Calculated properties

ordered CrTa0.5Nb0.5C2 in P2/m; PBEsol+DMFT; largest lasting moment of a d shell in the paramagnet 1.370 μB; largest instantaneous moment of a d shell 2.285 μB; mass enhancement of the quasiparticles 3.009
AgAuAl2Te4 in I-4; HSE; calculated least direct gap 1.61 eV; calculated band gap with spin-orbit coupling 1.42 eV; calculated least direct gap with spin-orbit coupling 1.42 eV
Sr2Cu2S3 in C2/m, (001) surface, ending in S over Cu, from the bulk band edges; HSE; surface electron affinity 2.83 eV
cristobalite-like GeSe2 in I-42d, Se on Ge's site; r²SCAN+rVV10 with HSE06 band edges; zero phonon line (hole capture at charge -1) 1.47 eV; relaxation energy (hole capture at charge -1) 0.52 eV; mean phonon energy (hole capture at charge -1) 14 meV; lower bound on the Huang Rhys factor (hole capture at charge -1) 37.6; classical barrier to nonradiative capture (hole capture at charge -1) 0.43 eV; emission peak if radiative (hole capture at charge -1) 0.95 eV
Cu7O4 in R-3m; r²SCAN (remark: the magnetic order is undecided); largest atomic moment 0.11 μB; magnetisation 0.07 T; size of the spin polarisation at Fermi level 55 %; lead of parallel spins over the best other order 1 meV per magnetic atom
YbZn2As2 in P-3m1; r²SCAN; elastic constant (C11) 131 GPa; elastic constant (C12) 43.7 GPa; elastic constant (C13) 39.0 GPa; elastic constant (C33) 112 GPa; elastic constant (C44) 35.4 GPa; elastic constant (C14) 7.3 GPa
Cu6ZnAl3 in P3m1; r²SCAN, intrinsic part, bands filled at 300 K; spin Hall conductivity in r2SCAN with the spin along its own flow 76 ħ/e S/cm; spin Hall conductivity in r2SCAN 101 ħ/e S/cm
monoclinic perovskite BiMnO3 in C2/c, for T = 300 K; r²SCAN+U; frequency below which heat is carried in 100 nm grains (50%) 57 cm-1; frequency below which heat is carried in 100 nm grains (90%) 266 cm-1
Ba2NiPt4Sb3 in P-4m2; r²SCAN; states at the Fermi level per eV per atom of its element (Ba 5d) 0.38; states at the Fermi level per eV per atom of its element (Ni 3d) 0.76; states at the Fermi level per eV per atom of its element (Pt 5d) 0.31; states at the Fermi level per eV per atom of its element (Sb 5s) 0.032; states at the Fermi level per eV per atom of its element (Sb 5p) 0.42
Sc2IrGe2 in C2/m; r²SCAN; states at Fermi level with spin-orbit coupling 0.41 per eV per atom
ScNbO4 in C2/m; LDA; volume 13.1 Å³ per atom
Zn6S5Se in C2/m; r²SCAN; mean distance from the Zn site to its 6 nearest neighbours 2.554 Å